DFT results

Formula & Space group & Functional & net magnetic moment μ [Bohr magnetons per atom] \\
\hline
monoclinic BeGe$_{3}$O$_{9}$Ti & C2/m, no. 12 & HSE & 0.00 \\
orthorhombic Mn$_{3}$NiPd$_{4}$ & Fmmm, no. 69 & r²SCAN & 0.00 \\
TaCrGe & P-62m & r²SCAN & 0.77 \\
orthorhombic Nb$_{3}$Sn$_{2}$Ti$_{3}$ & Pmm2, no. 25 & r²SCAN & 0.43 \\
HfV4W & F-43m & r²SCAN & 0.05 \\
tetragonal AgCuLa$_{4}$ & P4/mmm, no. 123 & r²SCAN & 0.42 \\
YCoHfN3 & R3m & r²SCAN & 0.00 \\
MnFe5CoGe & Pm & HSE & 2.46 \\
tetragonal Co$_{2}$GaZr$_{5}$ & I4/mcm, no. 140 & r²SCAN & 0.00 \\
tetragonal AgAl$_{4}$GaS$_{8}$ & P$\bar{4}$2m, no. 111 & r²SCAN & 0.00 \\
triclinic Ba$_{3}$LaNb$_{3}$O$_{12}$ & P$\bar{1}$, no. 2 & r²SCAN & 0.00 \\
tetragonal O$_{8}$SiZr$_{3}$ & I$\bar{4}$2m, no. 121 & r²SCAN & 0.00 \\
monoclinic Ga$_{2}$Mg$_{3}$Sr & C2/m, no. 12 & vdW-DF-cx & 0.00 \\
orthorhombic B$_{4}$Hf$_{3}$ & Immm, no. 71 & r²SCAN & 0.00 \\
monoclinic Co$_{2}$K$_{6}$O$_{7}$ & P2$_{1}$/c, no. 14 & r²SCAN+U & 0.00 \\
monoclinic CuF$_{6}$MgNa$_{2}$ & P2$_{1}$/c, no. 14 & r²SCAN+U & 0.00 \\